According to PBEsol, Al3Ga2NiZr3 (space group P-62m) has a unit cell volume of 149.9 Å³ and a number of formula units Z of 1.
At the PET-OMAD-S+D3(BJ) (machine-learned potential) level, AlF2Br (space group C2/m) (remark: doubtful: it relaxed to a cell whose proportions differ from the given one's by over 8%) shows a unit cell volume of 314.2 Å³, a number of formula units Z of 4 and a volume per atom of 19.64 Å³.
At the HISS level, CoRh7 (space group Fm-3m) (remark: not the ground state) shows a unit cell volume (32 atoms) of 428.2 Å³.
At the r2SCAN+U level, Cr8AlY7Te8O48 (space group P-1) shows a unit cell volume of 862.6 Å³ and a number of formula units Z of 1.
At the RPBE level, L21 ZnNi2Ge shows a unit cell volume (16 atoms) of 202.1 Å³ and a volume per atom of 12.63 Å³.
According to MACE-MPA-0 (machine-learned potential), LiMg2Zn (space group Fm-3m) has a unit cell volume (Z = 4) of 288.3 Å³ and a volume per atom of 18.02 Å³.
According to r²SCAN, ScGeO (space group P4/nmm) has a unit cell volume (6 atoms) of 93.77 Å³ and a volume per atom of 15.63 Å³.
According to rigid-ion Morse (force field), ZnGeO3 (space group R32) has a unit cell volume (hexagonal axes, Z = 6) of 288.7 Å³ and a volume per atom of 9.622 Å³.
According to rigid-ion Morse (force field), Sn2CaSrO6 (space group P4/mmm) has a unit cell volume of 132.0 Å³ and a number of formula units Z of 1.
At the r2SCAN+rVV10 level, AlSrSiH (space group P3m1) shows a unit cell volume of 75.76 Å³ and a number of atoms in the cell of 4.
According to TM, L10 RhTi has a unit cell volume of 29.38 Å³, a number of formula units Z of 1 and a volume per atom of 14.69 Å³.
According to HSE06, PbHfS3 (space group R3c) has a unit cell volume (hexagonal axes, Z = 6) of 713.1 Å³ and a volume per atom of 23.77 Å³.